DFT results

* Na4MgHgF8 [Immm]: r2SCAN+rVV10 ρ 3.94 g/cm³, ΔE vs. competing phases 68 meV atom⁻¹, E_coh per atom 3.84 eV/atom
* PdRhMgLi [F-43m, No. 216]: DFT (PBE) ρ 6.93 g/cm³, E_coh per atom 3.52 eV/atom, N(E_F) 0.50 per eV per atom
* manganese chloride [P-3m1, No. 164]: DFT (PBE) ρ 3.11 g/cm³, ΔE vs. competing phases 31 meV atom⁻¹, E_coh per atom 3.34 eV/atom; vs experimental value: MnCl2 (R-3m): density 2970 kg/m³, cohesive energy 3.5 eV per atom (heats of formation)
* KBaSb [Pnma]: r2SCAN meta-GGA ρ 4.01 g/cm³, E_coh per atom 2.79 eV/atom
* Ag2KBS3 [Cmc2_1, No. 36]: r2SCAN+rVV10 ρ 4.26 g/cm³, ΔE vs. competing phases 25 meV atom⁻¹, E_coh per atom 3.86 eV/atom
* Fe3Li4F12 [R-3, No. 148]: r2SCAN+U ρ 3.60 g/cm³, ΔE vs. competing phases -1 meV atom⁻¹
* Os2RaO6 [P-1, No. 2]: r2SCAN meta-GGA ρ 10.01 g/cm³, ΔE vs. competing phases -36 meV atom⁻¹, E_coh per atom 5.52 eV/atom
* Ta2Nb4Si3 [I4/mcm]: DFT (PBE) ρ 9.22 g/cm³, ΔE vs. competing phases 26 meV atom⁻¹, E_coh per atom 7.01 eV/atom, N(E_F) 0.63 per eV per atom
* Pb3PF11 [C2/m, No. 12]: r2SCAN+rVV10 ρ 6.92 g/cm³, ΔE vs. competing phases 12 meV atom⁻¹, E_coh per atom 4.23 eV/atom
* CuC6N4H8 [Fdd2, No. 43]: r2SCAN meta-GGA ρ 1.72 g/cm³, ΔE vs. competing phases 189 meV atom⁻¹, E_coh per atom 4.61 eV/atom
* PdNa2P2O7 [Imm2, No. 44]: r2SCAN+rVV10 ρ 3.68 g/cm³, ΔE vs. competing phases 92 meV atom⁻¹, E_coh per atom 4.86 eV/atom
* D022 niobium trialuminide [I4/mmm, No. 139]: DFT (PBEsol) ρ 4.611 g/cm³, average nearest-neighbor distance ⟨d_NN⟩ 2.703 Å, lattice parameter a 3.823 Å, c-axis length 8.567 Å, mean distance d_avg of the 12 nearest atoms from the Al site 2.815 Å; vs experimental value: a = 3.845, c = 8.601 Å (D0_22); NbAl3 (DO22, I4/mmm): density 4.5 g/cm³ (approximate)